compound & space group & system & functional & remark & result \\
\hline
HfSb & P2$_1$3, #198 & - & the Boltzmann equation for a metal (on r2SCAN's electron-phonon coupling, with PBEsol's spin-orbit correction) & - & mean free path of electrons at 300 K 8.7 nm; phonon-limited resistivity at 300 K 23.18 μΩ cm; resistivity at 300 K of a square wire 8 nm wide in r2SCAN, with any correction for spin-orbit coupling 43.2 μΩ cm; Drude lifetime of the electrons at 300 K in r2SCAN, with any correction for spin-orbit coupling 13.7 fs; ratio of the highest to the lowest resistivity by direction in r2SCAN, with any correction for spin-orbit coupling 1.00; phonon-limited resistivity at 300 K along the best direction in r2SCAN, with any correction for spin-orbit coupling 23.18 μΩ cm \\
SrYZn$_4$ & P6/mmm, #191 & - & r²SCAN & - & interband ε2 (3 eV) 7.9; interband ε2 (5 eV) 5.2 \\
C$_{15}$H$_{12}$ClNO$_2$ & C2, #5 & - & r2SCAN+rVV10 & - & quadrupole coupling size (Cl) 69.0 MHz; highest NQR line (Cl) 34.6 MHz \\
Al$_2$WO$_6$ & P-31m, #162 & p-type carriers & HSE06+SOC & - & Seebeck coefficient at 900 K (doping 1e+18 per cm³) 727 μV/K; Seebeck coefficient at 900 K (doping 1e+19 per cm³) 529 μV/K; Seebeck coefficient at 900 K (doping 1e+20 per cm³) 337 μV/K; Seebeck coefficient at 900 K (doping 1e+21 per cm³) 177 μV/K \\
LaTaON$_2$ & Fmmm, #69 & - & r2SCAN+SOC & The undoped crystal's own electrons and holes change the coefficient by 10 μV/K or more up to 10¹⁹ per cm³ at 900 K, and the second set's often at heavier doping and lower temperature too. Those values hang on the gap, and on giving electrons and holes the same relaxation time. r2SCAN usually makes a gap too narrow. HSE06 gives these bands a gap of 1.60 eV & undoped conductivity over relaxation time (600 K) 0.00098 ×10¹⁸ per Ω m s; undoped conductivity over relaxation time (900 K) 0.046 ×10¹⁸ per Ω m s \\
TaCuGa$_2$ & P4/mmm, #123 & - & PET-OMat-S (machine-learned potential) & - & formation energy -0.2 eV per atom \\
Sr$_2$Tc$_2$Ge$_2$N & C2/m, #12 & - & r²SCAN & - & unscreened plasma energy of free electrons 2.90 eV; least unscreened plasma energy over polarisations 1.92 eV; lowest plasmon 14.05 eV; sunlight absorbed by an opaque piece 53 %; daylight through a 10 nm film 32 %; width of hyperbolic range 0.00 eV \\
Ta$_3$Cr$_3$N & Fd-3m, #227 & - & r²SCAN & without LO-TO splitting & highest zone-center phonon frequency 597 cm⁻¹ \\
Hg6S3SeTe2 & C2/m & - & r²SCAN & - & formation energy -0.1 eV per atom \\
Hf2MoCo & P4/mmm & - & r²SCAN & - & reflectance (450 nm) 50 %; reflectance (550 nm) 49 %; reflectance (633 nm) 49 %; reflectance (650 nm) 50 % \\
P63/mmc Ti(0001) on P63/mmc Al5C3N(0001) & - & - & r2SCAN+rVV10 with HSE06 band edges & this method failed a lab check: a barrier's change between two metals on one substrate & electron barrier 0.741 eV; hole barrier 1.56 eV \\
LaRu$_2$AsN & Cmcm, #63 & - & r²SCAN & - & bulk modulus 173 GPa \\
Y$_3$Ni$_7$Al$_2$ & R-3m, #166 & - & r²SCAN & - & resistivity times mean free path along worst axis 20.4 ×10⁻¹⁶ Ω m² \\
FeP$_3$O$_{11}$ & C2/c, #15 & (0 1 0)-oriented surface, top layer O (out of PO$_3$), then 2 O, 2 O (out of PO$_3$), 2 P, a half-occupied layer of O, 2 O, PO (out of PO$_3$), 2 O, 2 Fe, 2 O, 2 O, PO$_2$ (out of PO$_3$) and 2 P, from the bulk band edges & HSE06 & - & surface ionization energy 11.1 eV \\
Sc$_2$TiSnO$_7$ & Cm, #8 & - & HSE06+BSE & - & binding energy of the lowest direct exciton 1.485 eV; energy of the lowest bright exciton 4.603 eV; refractive index at 589 nm with excitons 2.097 \\
MgBi$_2$ & P4/nmm, #129 & - & r2SCAN+rVV10 & - & wavelength (dip in reflectance) 480 nm; reflectance (dip in reflectance) 55 % \\